GFN1-xTB (tight binding) predicts that Ga5NP4 in R3m has a unit cell volume (hexagonal axes) of 622.2 Å³ and a number of formula units Z of 3.
r²SCAN+rVV10 predicts that LiBiO2 in Ibam has a unit cell volume (Z = 8) of 447.7 Å³.
PET-OMAD-S (machine-learned potential) gives Tl4C2TeSe in R3m a cell volume V (hexagonal axes, 48 atoms) of 1198 Å³ and a volume per atom of 24.96 Å³.
vdW-DF3-opt2 gives CuGaSeTe in I2_12_12_1 a conventional cell volume of 395.6 Å³, a number of atoms in the cell of 16 and a volume per atom of 24.72 Å³.
SevenNet-l3i5 (machine-learned potential) predicts that PbNbO3 in Pm-3m has a cell volume (5 atoms) of 69.75 Å³ and a volume per atom of 13.95 Å³.
SCAN+rVV10 gives LaAgCdSb2 in P3m1 a cell volume (5 atoms) of 139.1 Å³.
r2SCAN gives V3AsO in Cmcm a unit cell volume (20 atoms) of 254.8 Å³.
GFN1-xTB (tight binding) predicts that MoSSe in P63mc (remark: doubtful: it relaxed to a cell whose proportions differ from the given one's by over 8%) has a unit cell volume of 113.4 Å³ and a number of atoms in the cell of 6.